First-principles data

1. beta-GaAlO₃: r²SCAN coefficient of thermal expansion (CTE) in the a direction at 300 K 2.6 ×10⁻⁶ K⁻¹, linear thermal expansion coefficient αb at 300 K 5.8 ×10⁻⁶ K⁻¹, axial thermal expansivity αc at 300 K 5.9 ×10⁻⁶ K⁻¹
2. NaInTe₂ [I4/mcm]: Meep, on r2SCAN+rVV10 with the gap of HSE06 WGP ER (λ = 248 nm) 40.8 dB, TM transmittance of the wire-grid polarizer at 248 nm 42 %
3. Cs₂InH₅ [P4/mmm], -1% uniaxial strain along [110]: r²SCAN me* 0.42 m₀
4. hexagonal LiI: r2SCAN+rVV10 and r2SCAN frequency ω of the strongest infrared-active mode 274 cm⁻¹, infrared intensity IIR of the strongest IR-active phonon 311 km/mol, total intensity of the IR-active modes 475 km/mol, ωLO,max 339 cm⁻¹
5. NbO [Pm-3m], +1% biaxial strain in the (110) plane: r²SCAN lowest Γ-point phonon frequency excluding acoustic modes (imaginary reported as negative) 117.3 cm⁻¹
6. LiCo₅Al₆ [Cmmm]: r²SCAN total magnetic moment per atom 0.1 μ_B/atom
7. BaHfV₂O₈ [P-3m1]: CHGNet 0.3.0 (machine-learned potential) volume 17 Å3/atom
8. Cs7(CN)Br6 [Cm]: r²SCAN bulk modulus B0 15 GPa
9. LiTlHg2Br6 [C2/c]: r2SCAN+rVV10 barycentre of the filled part of the Br 4p band referenced to the valence band edge Ev -1.89 eV
10. K5NaCe2(SO4)6 [C2/m]: r2SCAN+U minimum S–O interatomic distance 1.46 Å, minimum Na–O interatomic distance 2.33 Å, minimum Ce–O interatomic distance 2.49 Å, minimum K–O interatomic distance 2.70 Å
11. Y₃Mg₃Ir₂Al [P-62m]: r²SCAN hyperbolic window width 0.00 eV, avg. Im ε_inter for λ from 800 to 2500 nm 40
12. Al₄N₃P [Pm]: PBEsol volume 12 Å3/atom
13. Ge-Se-Te-Ga glass (22 at.% Se, 22 at.% Te and 15 at.% Ga, balance Ge): r2SCAN+rVV10 (remark: a learned potential made the glass) gravimetric density 5.210 g/cc, elastic modulus 40.197 GPa, average coordination number 3.282, average bond length 2.559 Å, formation energy -0.130 eV per atom
14. Li2SnSe3 [Cc]: r2SCAN+rVV10 and r2SCAN largest longitudinal piezoelectric stress constant 0.20 C/m², effective d33 along the optimum direction 6.1 pC/N, maximum shear piezoelectric response d_shear 11.0 pC/N, absolute value of the hydrostatic piezoelectric modulus dh 0.8 pC/N, maximum longitudinal g coefficient 94.9 mV m/N, largest squared electromechanical coupling coefficient for thickness vibration 0.8 %
15. TaCo₃ [P6₃/mmc], (0001) face, 8.2 Å film: PBEsol surface energy σ 2.9 J m⁻²
16. YMgCuP₂ [P3m1]: r²SCAN ωLO,max 407 cm⁻¹
17. Mo2IrB2 [Pnnm]: r²SCAN real part of the dielectric constant at a wavelength of 633 nm -8.9, Im(ε) at 633 nm 32
18. FeCr₂S₄ [Fd-3m], +1% uniaxial strain along [001]: LDA total magnetic moment per atom 0.3 μ_B/atom; vs experiment: unstrained FeCr2S4 (spinel, Fd-3m): saturation moment per atom 0.214 μB
19. La₂GeAt₂ [R-3m]: r2SCAN+rVV10 shifted to the HSE06 gap ordinary index no at 589 nm (E ⊥ c) 2.61, c-axis refractive index at 589 nm 3.01
20. LaSc2Ga3 [P4/mmm]: r²SCAN lanthanum 5d occupation number per atom 2.3, occupied La 5d band center relative to the Fermi level -2.03 eV, lanthanum 4f occupation number per atom 0.2, occupied La 4f band center relative to the Fermi level -1.09 eV, scandium 3d occupation number per atom 1.9, occupied Sc 3d band center relative to the Fermi level -1.90 eV
21. MgCr3O(PO4)3 [P21/m]: r2SCAN+U shifted to the HSE06 gap refractive index n for 589 nm light polarised at 3° to the c axis 1.78, refractive index nearly perpendicular to (100) at a wavelength of 589 nm 1.81, refractive index along the b axis at 589 nm 1.82
22. HfNbAs2Te2 [Imm2]: r²SCAN electronic density of states at the Fermi level N(EF) 0.38 per eV per atom
23. CsNiScF₆ [Imma]: r2SCAN+U shifted to the HSE06 gap index of refraction for a-polarized light (589 nm) 1.52, refractive index along the b axis at 589 nm 1.49, c-axis refractive index at 589 nm 1.51
24. Ag2MoBr6 [R-3]: rev-vdW-DF2 total magnetic moment per atom 0.2 μ_B/atom